Simulation summary

Calculations on ZrInAl2 intermetallic (space group P4/mmm) with LAK yield a volume per atom of 19.4 Å3/atom.

Calculations on Xe (space group Im-3m) (under +3.6% shear between [001] and [110]) with r2SCAN yield an average electron effective mass of 0.46 m0.

With r2SCAN+D3(BJ), we obtain for a freestanding sheet of gold gallium telluride (AuGaTe2) (space group Ibam) (number of layers: 2) a cleaving energy of 0.40 J/m^2.

Calculations on Ba on Au's site in Na2AuSb (space group Cmcm) with r2SCAN+rVV10 with HSE06 band edges (remark: further charges may be stable) yield a donor level (0/+) above E_v of 0.66 eV and a donor level (0/+) below E_c of 0.01 eV.

With HSE06 with spin–orbit coupling, we obtain for conduction-band electrons in Sr2(O2)F2 (space group C2/m) a 600 K Seebeck coefficient when doped to 1e+18 carriers per cubic centimeter of -701 μV/K, a 600 K Seebeck coefficient when doped to 1e+19 carriers per cubic centimeter of -503 μV/K, a 600 K Seebeck coefficient when doped to 1e+20 carriers per cubic centimeter of -308 μV/K and a 600 K Seebeck coefficient when doped to 1e+21 carriers per cubic centimeter of -137 μV/K.

With HSE06, we obtain for Ga2Si2S5O (space group Cm) an average first-shell bond length around the Ga site of 2.109 angstrom.

With PET-OMat-S+D3(BJ) (machine-learned potential), we obtain for Ga5N2P2As (space group F222) a volume per atom of 16.7 Å3/atom.

Calculations on SnGe (space group Cm) with mBEEF (remark: doubtful: it includes the strain energy of another functional's geometry) yield an E_form of 0.08 eV atom⁻¹.

Calculations on potassium aluminum sulfide (KAlS2) (space group C2) with r2SCAN yield an average electron effective mass of 0.40 m0.

With r2SCAN, we obtain for the (20-1) surface of bismuth iridium oxide (Bi5Ir2O12) (space group C2/m) a specific surface energy of 0.44 J/m^2.

With r2SCAN+rVV10 with HSE06 band edges, we obtain for a vacancy on the Ga sublattice in gallium aluminum antimonide (GaAl4Sb5) (space group Imm2) (defect formation energy minimized over growth conditions) (remark: further charges may be stable) a ΔE_f(q = +1) with the Fermi energy at the VBM of 2.49 eV, a ΔE_f(q = 0) with the Fermi energy at the VBM of 2.77 eV, a ΔE_f(q = -1) with the Fermi energy at the VBM of 2.89 eV, a ΔE_f(q = -2) with the Fermi energy at the VBM of 3.64 eV and a ΔE_f(q = -3) with the Fermi energy at the VBM of 4.49 eV.

Calculations on LiPbMnO4 (space group Imma) with r2SCAN+U shifted to the HSE06 gap yield a computed blueshift of the absorption onset from the bandgap of 0.87 eV, an E_onset (direct absorption, α = 10/μm) of 4.09 eV, a direct contribution to the absorption coefficient at 589 nm of 0.025 per μm and a theoretical maximum power conversion efficiency of a 0.5 μm thick solar cell from direct absorption of 6.2 %.

With r2SCAN+rVV10, we obtain for indium tin telluride (In2SnTe4) (space group I-4) a band gap pressure coefficient of -183 meV/GPa, a computed dE_g/d ln V of 2.69 eV, a computed a_V (lowest direct gap) of 5.87 eV and a modulus of hydrostatic compression of 14.7 GPa.

Calculations on C13H16O3 (space group P2_1) with r2SCAN with spin–orbit coupling yield a valence-band spin splitting of 0.00 meV and a spin splitting Δ_CB of 0.00 meV.

Calculations on calcium platinum silicide (Ca2Pt5Si2) (space group P4/mmm) with r2SCAN yield a (V_xx − V_yy)/V_zz at the Si site of 0.00.

Calculations on substitutional Li on the Cd site in magnesium cadmium zinc oxide (Mg2CdZnO4) (space group I-42m) with r2SCAN with HSE06 band edges (remark: further charges may be stable) yield a no. of unpaired electrons for defect charge 0 of 1 and a no. of unpaired electrons for defect charge -1 of 0.00.